DFT results

formula & symmetry & case & theory & remark & result \\
\hline
ZrTi2Ir2RhIn3 & Amm2 & - & PBEsol+DMFT & - & electronic heat capacity coefficient γ 6.048 mJ/(mol K²) \\
W3Al & Pm-3n & - & r²SCAN & - & lowest optical phonon at the zone centre (negative if imaginary) 128.6 cm⁻¹; mean linear thermal expansion coefficient at 300 K 5.321 10⁻⁶/K; mean Grüneisen parameter at 300 K 1.731; heat capacity at constant pressure at 300 K 93.00 J/(mol K); entropy at 298.15 K 118.72 J/(mol K) \\
TiNiSi2 & P4/nmm & - & r²SCAN & - & lowest optical phonon at the zone centre (negative if imaginary) 155.9 cm⁻¹; mean linear thermal expansion coefficient at 300 K 9.581 10⁻⁶/K; mean Grüneisen parameter at 300 K 1.446; heat capacity at constant pressure at 300 K 89.56 J/(mol K); entropy at 298.15 K 90.40 J/(mol K) \\
HfZr2Al & P4/mmm & - & r²SCAN & - & energy above hull 23 meV/atom; cohesive energy 5.62 eV/atom; states at Fermi level 0.72 per eV per atom; unenhanced Sommerfeld coefficient 6.80 mJ/(mol K²); density 7.78 g/cm³; formation energy with spin-orbit coupling -0.283 eV/atom \\
Ni2B & P63/mmc & on the lattice of Pt2B & PBEsol+DMFT & - & electronic heat capacity coefficient γ 5.778 mJ/(mol K²) \\
SrMg4Ge3 & P4/mmm & - & r²SCAN & - & lowest optical phonon at the zone centre (negative if imaginary) 64.23 cm⁻¹; mean linear thermal expansion coefficient at 300 K 15.12 10⁻⁶/K; mean Grüneisen parameter at 300 K 1.420; heat capacity at constant pressure at 300 K 190.56 J/(mol K); entropy at 298.15 K 258.48 J/(mol K) \\
Ho3GaS6 & Cmc21 & - & r²SCAN & - & isochoric heat capacity (50 K) 63 J/(mol K); isochoric heat capacity (100 K) 138 J/(mol K); isochoric heat capacity (200 K) 207 J/(mol K); isochoric heat capacity (298 K) 228 J/(mol K); isochoric heat capacity (600 K) 244 J/(mol K); isochoric heat capacity (1000 K) 247 J/(mol K) \\
Cu3AuSn & P213 & - & r²SCAN & - & energy above hull 176 meV/atom; cohesive energy 3.55 eV/atom; states at Fermi level 0.39 per eV per atom; unenhanced Sommerfeld coefficient 4.55 mJ/(mol K²); density 10.74 g/cm³; formation energy with spin-orbit coupling 0.120 eV/atom \\
Ti4NbCo5 & P4/mmm & at 4.5 GPa & PBEsol+DMFT & - & electronic heat capacity coefficient γ 48.78 mJ/(mol K²) \\
YMg14Co & Pm & - & r²SCAN & - & energy above hull 79 meV/atom; cohesive energy 2.00 eV/atom; states at Fermi level 0.41 per eV per atom; unenhanced Sommerfeld coefficient 15.7 mJ/(mol K²); density 2.26 g/cm³ \\
CuIn2Ga8 & P4/mmm & - & r²SCAN & - & energy above hull 90 meV/atom; cohesive energy 2.79 eV/atom; states at Fermi level 0.36 per eV per atom; unenhanced Sommerfeld coefficient 9.2 mJ/(mol K²); density 6.62 g/cm³ \\
Ge2P2S6 & P21/c & - & r²SCAN & - & vibrational entropy (50 K) 38 J/(mol K); vibrational entropy (100 K) 104 J/(mol K); vibrational entropy (200 K) 213 J/(mol K); vibrational entropy (298 K) 294 J/(mol K); vibrational entropy (600 K) 455 J/(mol K); vibrational entropy (1000 K) 579 J/(mol K) \\
TiPdHg2 & P4/mmm & - & PBEsol+DMFT & not the ground state & electronic heat capacity coefficient γ 38.068 mJ/(mol K²) \\
Y3NiSi3 & C2/m & - & r²SCAN & - & energy above hull 31 meV/atom; cohesive energy 5.30 eV/atom; states at Fermi level 0.58 per eV per atom; unenhanced Sommerfeld coefficient 9.59 mJ/(mol K²); density 4.93 g/cm³ \\
Ti6WFe5 & Immm & - & r²SCAN & - & energy above hull 78 meV/atom; cohesive energy 5.07 eV/atom; states at Fermi level 0.73 per eV per atom; unenhanced Sommerfeld coefficient 20.5 mJ/(mol K²); density 7.46 g/cm³; formation energy with spin-orbit coupling -0.119 eV/atom \\
Cr4CN & I-4m2 & - & PBEsol+DMFT & - & electronic heat capacity coefficient γ 20.478 mJ/(mol K²) \\